First-principles data

Within r²SCAN, Pd10CaP3 (Fm-3m) is found to have a CIELAB lightness L* of 78, an a* coordinate in CIELAB color space of 4, a b* of 8 and a colour coordinate C* (CIELAB) of 9.

SnAl3Nb12 (Pmmm) was studied in r²SCAN, where its Vzz at the Sn nucleus equals 1.83 ×10²¹ V/m² and its tin electric field gradient (EFG) asymmetry parameter equals 0.86.

Within vdW-DF-cx, a vanadium-on-niobium substitution (site 1 of 4) in IrWNb6 (Amm2) (1 in 24) (remark: doubtful: it includes the strain energy of another functional's geometry) is found to have an energy of substitution of 0.2 eV.

AgRuTaO6 (P312) was studied in r²SCAN, where its N(EF) with SOC equals 0.19 per eV per atom.